Simulation summary

| crystal | space group | case | method | maximum first-shell bond length around gallium [Å] | volume change [%] |
|---|---|---|---|---|---|
| Al3 As2 Ga1 P2 | Amm2, orthorhombic | at 4 gigapascals | r2SCAN | 2.407 | -4.307 |